* SnAgLa₃Se₇ (space group P6₃): DFT-r2SCAN RMS displacement per Cartesian direction of La atoms at 0 K 3.8 pm, RMS displacement per Cartesian direction of La atoms at 300 K 9.6 pm
* CdIn2Se4 (space group I-42m): DFT-r2SCAN RMS displacement per Cartesian direction of Se atoms at 0 K 4.6 pm, RMS displacement per Cartesian direction of Se atoms at 300 K 11.7 pm, RMS displacement per Cartesian direction of Cd atoms at 0 K 4.7 pm, RMS displacement per Cartesian direction of Cd atoms at 300 K 13.6 pm, RMS displacement per Cartesian direction of In atoms at 0 K 4.2 pm, RMS displacement per Cartesian direction of In atoms at 300 K 11.8 pm
* Hf₂ON₂ (space group I4/mmm): DFT-r2SCAN RMS displacement per Cartesian direction of N atoms at 0 K 5.1 pm, RMS displacement per Cartesian direction of N atoms at 300 K 7.6 pm, RMS displacement per Cartesian direction of O atoms at 0 K 6.5 pm, RMS displacement per Cartesian direction of O atoms at 300 K 10.9 pm, RMS displacement per Cartesian direction of Hf atoms at 0 K 2.7 pm, RMS displacement per Cartesian direction of Hf atoms at 300 K 6.2 pm